Within r²SCAN+rVV10, zinc phosphorus triselenide (Zn₂P₂Se₆) in R-3, no. 148 is found to have a holes' distance to the next band at their edge of 0.64 eV, an electrons' least distance to the next band, among the states near their edge of 0.80 eV and a holes' least distance to the next band, among the states near their edge of 0.39 eV.